DFT results

Compound & Theory & Remark & Result \\
\hline
I4/mmm TiAl3(101) on Fm-3m Co2MnSi(211) & r2SCAN+rVV10 & - & W_sep 4.02 J m⁻²; shortest interatomic distance across the interface 2.25 Å; work function of TiAl3 minus that of Co2MnSi 0.13 eV \\
PtS(112)/Ta3N5(001) & r2SCAN+rVV10 & - & W_sep 1.51 J m⁻²; shortest interatomic distance across the interface 2.12 Å; potential step due to the interface dipole 1.29 eV \\
Tl(0001) on HfN(110) (rock salt structure) & r2SCAN+rVV10 & - & W_sep 1.81 J m⁻²; work of adhesion (limited to the metal's work of cohesion) 0.94 J m⁻²; Young contact angle θ_Y 0 degrees; interfacial spacing d 2.53 Å \\
P63/mmc Hf(10-10) on R-3m MgCN2(01-12) & r2SCAN+rVV10 & this method failed a lab check: work of separation & W_sep 1.66 J m⁻² \\
AlInAs2(100) [zincblende (110)]/TiO2(110) [P4_2/mnm] & r2SCAN+rVV10 & - & W_sep 0.699 J m⁻²; shortest interatomic distance across the interface 1.79 Å; potential step due to the interface dipole -0.331 eV \\
Xe(111)/TaON(100) & r2SCAN+rVV10 & - & W_sep 0.208 J m⁻²; shortest interatomic distance across the interface 3.37 Å; potential step due to the interface dipole -0.364 eV \\
CuSe2(101)/FePt(001) & r2SCAN+rVV10 & - & W_sep 2.92 J m⁻²; shortest interatomic distance across the interface 2.37 Å; work function of CuSe2 minus that of FePt 0.60 eV \\
Au(001) on TaC(001) (rock salt structure) & r2SCAN+rVV10 & - & W_sep 2.07 J m⁻²; work of adhesion (limited to the metal's work of cohesion) 2.07 J m⁻²; Young contact angle θ_Y 61 degrees; interfacial spacing d 2.39 Å \\
monoclinic MoO2(100)/Au(111) & r2SCAN+rVV10 & - & W_sep 1.09 J m⁻²; shortest interatomic distance across the interface 2.31 Å; work function of MoO2 minus that of Au -0.878 eV \\
Fm-3m CaO(100) on P42/mnm MgTa2O6(100) & r2SCAN+rVV10 & - & W_sep 0.40 J m⁻²; shortest interatomic distance across the interface 2.61 Å; potential step due to the interface dipole -0.49 eV \\
Cu(111) coating on BaO-terminated cubic perovskite-type BaZrO3(001) & r2SCAN+rVV10 & this method failed a lab check: a work of adhesion's change between two substrates & W_sep 0.840 J m⁻²; work of adhesion (limited to the metal's work of cohesion) 0.842 J m⁻²; Young contact angle θ_Y 123 degrees \\
Mo2N(001)/BaZrO3(100) & r2SCAN+rVV10 & this method failed a lab check: work of separation & W_sep 2.96 J m⁻² \\
Pm-3m SrMg(100) on I4/mcm Ba3SiO5(112) & r2SCAN+rVV10 & this method failed a lab check: work of separation & W_sep 0.872 J m⁻² \\
Ni2Si(100)/PtS(101) & r2SCAN+rVV10 & this method failed a lab check: work of separation & W_sep 2.30 J m⁻² \\
hexagonal CdS(10-10)/CuInSe2(101) & r2SCAN+rVV10 & - & W_sep 0.624 J m⁻²; shortest interatomic distance across the interface 2.53 Å; potential step due to the interface dipole -0.322 eV \\
c-BN(110)/Sr2PdO3(001) & r2SCAN+rVV10 & - & W_sep 1.16 J m⁻²; shortest interatomic distance across the interface 1.50 Å; potential step due to the interface dipole 4.15 eV \\